Computed values

We ran r2SCAN on Ag3AsO4 [C2/c, monoclinic] and found that its main component Vzz of the EFG tensor at As is -0.89 ×10²¹ V/m², its asymmetry parameter η of the As EFG tensor is 0.34, its As NQCC (absolute value) is 6.66 MHz and its highest As NQR frequency is 3.39 MHz.
When the (11-20) surface of Ag4CuIn [P3m1, trigonal] (t_film = 8.8 Å) is calculated with AM05, the WF is 3.87 eV.
We ran r2SCAN on Zr2Ni9Ge [P4/mmm, tetragonal] and found that its hyperbolic window width is 0.00 eV and its ⟨ε2^inter⟩ (800–2500 nm) is 42.
We ran r2SCAN + spin-orbit coupling on ordered Rb0.5Na0.5CuF4 [I-4, tetragonal] and found that its Eg (r2SCAN+SOC) is 1.51 eV.
We ran r2SCAN on BaPb3O4 [P-62c, hexagonal] and found that its valence-band separation Ev1 − Ev2 is 0.00 eV.
We ran r2SCAN on MgZr2Zn2 [P4/mbm, tetragonal] and found that its small-sphere absorption in water over the 400–700 nm range is 19 μm²/μm³ and its small-sphere absorption in water over the 700–1350 nm range is 4.4 μm²/μm³.
When CrBO3 [R-3c] (at 300 K) is calculated with r2SCAN+U, the third-order force as a percentage of the second-order force for classical thermal displacements is 12, the 4ph percentage of the scattering rate of heat-carrying modes is 3 and the Wigner coherence term as a percentage of total κL is 1.
We ran rVV10 on CoCu2In3 [P-3m1, trigonal] and found that its V/N is 16.8 Å3/atom.